Task: estimate the r2SCAN meta-GGA result for Hf2RhAu6 (C2/m).
Answer: formation energy -0.5 eV per atom

Q: What does r2SCAN+rVV10 give for Ta3SiBi2 (P-1) (no spin)?
A: The formation energy is -0.3 eV per atom.

Q: What does r2SCANh give for InGa2N3 (Cc)?
A: The formation energy is -0.4 eV per atom.

Task: estimate the r2SCAN+rVV10 result for PrCrO3 (Pnma).
Answer: formation energy -3.2 eV per atom

Task: estimate the DFT (PBEsol) result for K5CuSbAs (R3m).
Answer: formation energy -0.3 eV per atom

Q: What does r2SCAN meta-GGA give for Na3Y2US6 (C2/m)?
A: The formation energy is -2.0 eV per atom.

Q: What does r2SCAN meta-GGA give for Sr4Mo3O10 (I4/mmm)?
A: The formation energy is -2.7 eV per atom.

Q: What does r2SCAN meta-GGA give for Zr3N2 (Fddd)?
A: The formation energy is -1.6 eV per atom.

Task: estimate the HSE06 hybrid DFT result for Zn2AsN3 (Cmc21).
Answer: formation energy 0.0 eV per atom

Task: estimate the r2SCAN meta-GGA result for Pd2GaAl2 (P-3m1).
Answer: formation energy -0.7 eV per atom

Q: What does r2SCAN meta-GGA give for YIr2B2C (I4/mmm)?
A: The formation energy is -0.6 eV per atom.

Task: estimate the r2SCAN+U+rVV10 result for K2CoBr6 (R-3m).
Answer: formation energy -1.0 eV per atom